| crystal | symmetry | functional | E_hull [meV per atom] | cohesive energy Ec [eV atom⁻¹] | DOS at EF [per eV per atom] | bare Sommerfeld coefficient [mJ/(mol K²)] | volumetric mass density [g/cc] |
|---|---|---|---|---|---|---|---|
| CaRu2GaC | Cmcm | r2SCAN | 19 | 5.31 | 0.64 | 7.55 | 6.81 |